WC run on HfTiNi2W2 [Imm2] (remark: doubtful: it includes the strain energy of another functional's geometry) finished: ΔH_mix relative to HfTiNi4 (F-43m) and HfTiW4 (F-43m) = 147.8 meV atom⁻¹